Simulation summary

[DFT-LDA] Sn2Te2Se (space group R-3m): volume = 27.9 Å³ per atom
[rigid-ion Morse (force field)] Mg4SnSiO8 (space group P3m1): volume = 11.7 Å³ per atom
[r2SCAN+rVV10] Sb8S9 (space group R-3m): volume = 25.4 Å³ per atom
[HSE06 hybrid DFT] BaLaNSe (space group Pca21): volume = 30.3 Å³ per atom
[optPBE-vdW] In2SnC (space group P6_3/mmc): volume = 21.0 Å³ per atom
[r2SCAN+rVV10] BiMg2Se3F (space group P2_1/m): volume = 22.0 Å³ per atom
[DFT (PBEsol)] BaNiAs (space group P-6m2): volume = 23.1 Å³ per atom
[r2SCAN meta-GGA] Ni2Pt6Au (space group C2/m): volume = 14.8 Å³ per atom